DFT results

PET-OMAD-S (machine-learned potential) gives HfSn3S8 (space group R-3m) a cell volume (hexagonal axes, 36 atoms) of 822.5 Å³ and a volume per atom of 22.85 Å³. PET-OMAD-S (machine-learned potential) gives ZnPt$_{5}$P (space group P4/mmm) a cell volume of 103.3 Å³ and a number of atoms in the cell of 7. GGA-PBEsol predicts that Al$_{2}$BeC$_{2}$ (space group P1) has a cell volume of 401.6 Å³, a number of atoms in the cell of 40 and a volume per atom of 10.04 Å³. PET-OMat-S (machine-learned potential) predicts that IrNi2Si6 (space group P-3m1) has a cell volume of 127.1 Å³ and a number of atoms in the cell of 9. GFN1-xTB (tight binding) predicts that zinc-blende gallium mononitride (space group F-43m) has a cell volume (8 atoms) of 103.3 Å³. GGA-PBEsol predicts that stannite SnCdCu$_{2}$Te$_{4}$ (remark: doubtful: it relaxed to a cell whose proportions differ from the given one's by over 8%) has a cell volume (16 atoms) of 471.1 Å³. HSE06 gives Rh$_{6}$TiV (space group P4/mmm) a cell volume of 107.7 Å³, a number of atoms in the cell of 8 and a volume per atom of 13.47 Å³. MACE-MPA-0 (machine-learned potential) gives YTaW4 (space group F-43m) a cell volume of 448.6 Å³ and a number of formula units Z of 4. GGA-PBE gives rock-salt CrN (space group Fm-3m) (remark: not the ground state) a cell volume (Z = 4) of 71.31 Å³. rVV10 predicts that SnZnSe2 (space group P63mc) has a cell volume (8 atoms) of 222.1 Å³. r²SCAN predicts that B8 baria has a cell volume of 82.10 Å³, a number of formula units Z of 2 and a volume per atom of 20.52 Å³. r²SCAN+D3(BJ)-ATM gives Al$_{2}$In$_{2}$N$_{3}$P (space group Cm) a cell volume (Z = 2) of 239.7 Å³. SevenNet-0 (machine-learned potential) predicts that NbTi$_{2}$Hf$_{2}$N$_{5}$ (space group R3m) has a cell volume (hexagonal axes) of 322.6 Å³ and a number of formula units Z of 3. r²SCAN predicts that Nb2TaVSn4Sb4 (space group I4mm) has a cell volume of 517.7 Å³ and a number of formula units Z of 2. MACE-MPA-0 (machine-learned potential) gives CuCoNb$_{2}$ (space group I4/mmm) a cell volume (Z = 4) of 235.4 Å³. HSE06 predicts that bismuth sesquioxide (space group P-3m1) has a cell volume (Z = 1) of 76.04 Å³ and a volume per atom of 15.21 Å³.